{"formula": "CaSrB4C4", "sg": "I422, #97", "xc": "r2SCANh", "computed bandgap energy [eV]": 1.07}
{"formula": "2H-GaAgO2", "case": "(21-30) face", "xc": "r2SCAN+U+rVV10", "surface energy [J m⁻²]": 1.28}
{"formula": "K3Ti8O17", "sg": "Cm", "xc": "r2SCAN+U", "b-axis electron effective mass [mₑ]": 1.1}
{"formula": "InP3O9", "sg": "Cc", "case": "electrons", "xc": "r2SCAN + spin-orbit coupling", "thermoelectric power at 900 K and a carrier density of 1e+18 cm⁻³ [uV/K]": -570, "thermoelectric power at 900 K and a carrier density of 1e+19 cm⁻³ [uV/K]": -373, "thermoelectric power at 900 K and a carrier density of 1e+20 cm⁻³ [uV/K]": -186}
{"formula": "θ-Al2O3", "sg": "C2/m", "case": "vacancy of Al next to interstitial H", "xc": "PBE0", "(+1/0) CTL above the VBM [eV]": 0.70, "(0/-1) CTL above the VBM [eV]": 1.42, "(-1/-2) CTL above the VBM [eV]": 2.31}
{"formula": "SnAg6Mg8", "sg": "R-3, #148", "xc": "r2SCAN", "intraband plasma frequency [eV]": 4.72, "rms Fermi velocity ⟨v_F²⟩^(1/2) [×10⁵ m/s]": 6.93, "λ × ρ0 [×10⁻¹⁶ Ω m²]": 17.1, "lowest Drude plasma frequency [eV]": 4.24, "maximum plasma frequency [eV]": 4.94, "ρ0λ along the best axis [×10⁻¹⁶ Ω m²]": 16.3}
{"formula": "ZrI4", "sg": "C2/c, #15", "xc": "r2SCAN and r2SCAN+rVV10", "static dielectric constant": 7.5}
{"formula": "CuAgNaF6", "sg": "P42nm, #102", "xc": "r2SCAN", "E_form [eV per atom]": -1.86}
{"formula": "Si2Te3S", "sg": "Cm, #8", "xc": "r2SCAN + spin-orbit coupling", "remark": "The undoped crystal's own electrons and holes change the coefficient by 10 μV/K or more up to 10¹⁹ per cm³ at 900 K, and the second set's often at heavier doping and lower temperature too. Those values hang on the gap, and on giving electrons and holes the same relaxation time. r2SCAN usually makes a gap too narrow. HSE06 gives these bands a gap of 1.38 eV", "relaxation-time-normalized electrical conductivity of the undoped crystal at 600 K [×10¹⁸ per Ω m s]": 0.00093, "relaxation-time-normalized electrical conductivity of the undoped crystal at 900 K [×10¹⁸ per Ω m s]": 0.032}
{"formula": "MgCaLi2Cl6", "sg": "R3, #146", "xc": "r2SCAN", "valence-band separation Ev1 − Ev2 [eV]": 0.00}
{"formula": "1T-VSe2", "sg": "P-3m1", "case": "double counting: fixed, bands: r2scan, kelvin: 600", "xc": "r2SCAN+DMFT at 600 K with a fixed double counting, paramagnetic", "gap in the paramagnetic DMFT spectral function [eV]": 0.0, "largest long-lived local moment along one axis in paramagnetic DMFT [μ_B]": 0.57, "maximum DMFT instantaneous local moment √⟨m_z²⟩ [μ_B]": 1.88}
{"formula": "MoW4Nb", "sg": "C2/m, #12", "case": "at 6 GPa", "xc": "r2SCAN", "softest optical mode frequency at q = 0 (negative if unstable) [cm-1]": 153.9}